1. La3Cu2Si4 in C2/m: DFT (r2SCAN) permittivity at 633 nm (ε1) 2.2, permittivity at 633 nm (ε2) 19
2. Sr$_2$Ru$_5$Ga$_9$ in #139: DFT (r2SCAN) permittivity at 633 nm (ε1) 7.5, permittivity at 633 nm (ε2) 21
3. CaScAu$_4$Ga$_2$ in #166: DFT (r2SCAN) permittivity at 633 nm (ε1) -12, permittivity at 633 nm (ε2) 11
4. AuNbS$_2$ in #194: DFT (r2SCAN) permittivity at 633 nm (ε1) 10, permittivity at 633 nm (ε2) 12
5. LaNiCu in P-6m2: DFT (r2SCAN) permittivity at 633 nm (ε1) -3.3, permittivity at 633 nm (ε2) 22
6. Pt$_9$AuAl$_2$ in #123: DFT (r2SCAN) permittivity at 633 nm (ε1) -7.2, permittivity at 633 nm (ε2) 32
7. Ti5Ge2As2 in Cmce: DFT (r2SCAN) permittivity at 633 nm (ε1) 1.5, permittivity at 633 nm (ε2) 15
8. CaLaAuSn in #216: DFT (r2SCAN) permittivity at 633 nm (ε1) 4.2, permittivity at 633 nm (ε2) 18
9. MnPtCu$_2$ in #123: DFT (r2SCAN) permittivity at 633 nm (ε1) -7.3, permittivity at 633 nm (ε2) 33
10. ErAu$_3$ in #59: DFT (r2SCAN) permittivity at 633 nm (ε1) -9.6, permittivity at 633 nm (ε2) 17
11. Gd$_3$Zn$_{11}$ in #71: DFT (r2SCAN) permittivity at 633 nm (ε1) -5.4, permittivity at 633 nm (ε2) 21
12. La$_5$SbS$_4$ in #139: r2SCAN+rVV10 permittivity at 633 nm (ε1) 0.75, permittivity at 633 nm (ε2) 3.1